Calculated properties

| Compound | Space group | Theory | Result |
|---|---|---|---|
| Hf2MgNZr | P4/mmm | r²SCAN | calculated band gap with spin-orbit coupling 0.00 eV |
| NbO12Pa3Tl4 | Im-3m | HSE06 | calculated band gap with spin-orbit coupling 3.38 eV |
| LaIrCN | P4/nmm | r²SCAN | calculated band gap with spin-orbit coupling 0.00 eV |
| Ba24Bi15O64Ta | R3m | HSE06 | calculated band gap with spin-orbit coupling 3.02 eV |
| AuSc2Zn3 | Fmmm | r²SCAN | calculated band gap with spin-orbit coupling 0.00 eV |
| B4HfIr3 | P63/m | r²SCAN | calculated band gap with spin-orbit coupling 0.00 eV |
| LiO12Ra4Sb3 | Im-3m | r²SCAN | calculated band gap with spin-orbit coupling 2.23 eV |
| CaIn2Pt4Y | P-6m2 | r²SCAN | calculated band gap with spin-orbit coupling 0.00 eV |
| La2Pd3PtSb4 | P-4m2 | HSE06 | calculated band gap with spin-orbit coupling 0.00 eV |
| Ag3Ga4Mg8Se16Tl | Imm2 | HSEsol | calculated band gap with spin-orbit coupling 1.46 eV; density 4.59 g/cm³; energy above competing phases 50 meV/atom |
| AlGa2Pt5 | Pbam | r²SCAN | calculated band gap with spin-orbit coupling 0.00 eV |
| Ta5Te2 | I4/mmm | r2SCAN+rVV10 | calculated band gap with spin-orbit coupling 0.00 eV |
| Mg6HgPb2 | P-62m | r²SCAN | calculated band gap with spin-orbit coupling 0.00 eV |
| Nb2Ni2Sn | P42/mnm | r²SCAN | calculated band gap with spin-orbit coupling 0.00 eV |
| BiNaS4Sn2 | Fmm2 | HSE06 | calculated band gap with spin-orbit coupling 0.00 eV |
| AgMnSnTe3 | P21/m | r2SCAN+rVV10 | calculated band gap with spin-orbit coupling 0.00 eV |